[DD-r2SCANH with spin-orbit coupling] ZrNF (P21/c): bandgap difference (lowest direct − fundamental, DD-r2SCANH) = 0.47 eV